Computed values

DFT-r2SCAN predicts that CuAu4Ga in Cmmm (remark: elastically unstable) has a stiffness matrix element C11 of 188 GPa, a stiffness matrix element C12 of 146 GPa, a stiffness matrix element C13 of 97.5 GPa, a stiffness matrix element C22 of 153 GPa, a stiffness matrix element C23 of 146 GPa and a stiffness matrix element C33 of 188 GPa.
optB88-vdW predicts that Sr4Pd3PtAs4 in C2 (remark: doubtful: it includes the strain energy of another functional's geometry) has an energy relative to the composition-weighted average of SrPtAs and SrPdAs in their I41md forms of -1.266 meV/atom.